Calculated properties

calcium ferrite-type CaAl2O4 [Pnma] / harmonic phonons in HSE06 (as a correction to r2SCAN's) / HSE06 ratio of the top to the bottom of the first phonon gap (1 if gapless) 1 / HSE06 zero-point energy 81.9 meV per atom / S_vib (298 K, HSE06) 87.5 J/(mol K) / harmonic vibrational specific heat C_v at T = 298 K calculated with HSE06 120.4 J/(mol K); vs observed: CaAl2O4 (P21/c): heat capacity = 120.6 J/(mol K) (298 K); CaAl2O4 (orthorhombic): standard entropy = 114 J/(mol K)
GeO2 (germania) [Pbcn], element: Ge / harmonic phonons in HSE06 (as a correction to r2SCAN's) / HSE06 ratio of the top to the bottom of the first phonon gap (1 if gapless) 1 / HSE06 zero-point energy 85.5 meV per atom / S_vib (298 K, HSE06) 39.3 J/(mol K) / harmonic vibrational specific heat C_v at T = 298 K calculated with HSE06 50.1 J/(mol K) / HSE06 Ge-projected mean phonon frequency 289 cm⁻¹ / HSE06 mean force constant of Ge 440 N/m; vs observed: GeO2 (hexagonal, P3121): heat capacity = 12.45 cal/(mol K) (298.15 K); GeO2 (tetragonal, P42/mnm): standard entropy = 9.5 cal/(mol K) (298 K)
CuMg3O4 [I4/mcm], element: O / harmonic phonons in HSE06 (with PBEsol+U's Born charges) / HSE06 ratio of the top to the bottom of the first phonon gap (1 if gapless) 1 / HSE06 zero-point energy 68.9 meV per atom / S_vib (298 K, HSE06) 124.8 J/(mol K) / harmonic vibrational specific heat C_v at T = 298 K calculated with HSE06 152.0 J/(mol K) / phonon band centre ω_av of O at the HSE06 level 434 cm⁻¹ / HSE06 mean force constant of O 189 N/m
Cu2O (copper(I) oxide) [Pn-3m], element: Cu / harmonic phonons in HSE06 (as a correction to r2SCAN's) / HSE06 ratio of the top to the bottom of the first phonon gap (1 if gapless) 1.45 / HSE06 zero-point energy 50.4 meV per atom / S_vib (298 K, HSE06) 90.9 J/(mol K) / harmonic vibrational specific heat C_v at T = 298 K calculated with HSE06 61.8 J/(mol K) / HSE06 Cu-projected mean phonon frequency 151 cm⁻¹ / HSE06 mean force constant of Cu 156 N/m; vs observed: standard entropy = 92.9 J/(mol K) (cubic, 298 K), heat capacity = 63.64 J/(mol K)
Mg2ZnO3 [Immm] / harmonic phonons in HSE06 (as a correction to r2SCAN's) / HSE06 ratio of the top to the bottom of the first phonon gap (1 if gapless) 1 / HSE06 zero-point energy 66.2 meV per atom / S_vib (298 K, HSE06) 100.2 J/(mol K) / harmonic vibrational specific heat C_v at T = 298 K calculated with HSE06 115.8 J/(mol K)
B2O7Si2 [Pmn21] / harmonic phonons in HSE06 (as a correction to r2SCAN's) / HSE06 ratio of the top to the bottom of the first phonon gap (1 if gapless) 1.03 / HSE06 zero-point energy 118.3 meV per atom / S_vib (298 K, HSE06) 114 J/(mol K) / harmonic vibrational specific heat C_v at T = 298 K calculated with HSE06 144 J/(mol K)
B2O6SnZn [R-3], element: Sn / harmonic phonons in HSE06 (as a correction to r2SCAN's) / HSE06 ratio of the top to the bottom of the first phonon gap (1 if gapless) 1.3 / HSE06 zero-point energy 100.5 meV per atom / S_vib (298 K, HSE06) 144 J/(mol K) / harmonic vibrational specific heat C_v at T = 298 K calculated with HSE06 155 J/(mol K) / HSE06 Sn-projected mean phonon frequency 209 cm⁻¹ / HSE06 mean force constant of Sn 426 N/m
ordered In0.25Al0.75N [Pmn21] / harmonic phonons in HSE06 (as a correction to r2SCAN's) / HSE06 ratio of the top to the bottom of the first phonon gap (1 if gapless) 1.27 / HSE06 zero-point energy 89.7 meV per atom / S_vib (298 K, HSE06) 25.6 J/(mol K) / harmonic vibrational specific heat C_v at T = 298 K calculated with HSE06 32.0 J/(mol K)